First-principles data

| compound | symmetry | functional | remark | result |
|---|---|---|---|---|
| tetragonal Ta5Ni4As4 | I4/m, #87 | r2SCAN | - | field gradient Vzz (Ni) -2.56 ×10²¹ V/m²; field gradient's asymmetry (Ni) 0.47; quadrupole coupling size (Ni) 10.0 MHz; highest NQR line (Ni) 5.19 MHz; field gradient Vzz (As) 3.40 ×10²¹ V/m²; field gradient's asymmetry (As) 0.61 |
| rhombohedral NiRhF6 | R-3, #148 | r2SCAN | - | energy above hull 0.0 meV/atom; cohesive energy 3.86 eV/atom; density 4.87 g/cm³ |
| 15R-SiC | - | r2SCAN | signs depend on the cell's orientation | second-harmonic coefficient (d33) 9.82 pm/V; second-harmonic coefficient (d31) -5.75 pm/V; second-harmonic coefficient (d22) 1.61 pm/V |
| orthorhombic PtCu3Au2 | Cmmm, #65 | r2SCAN | - | interband ε2 (3 eV) 9.3; interband ε2 (5 eV) 5.4 |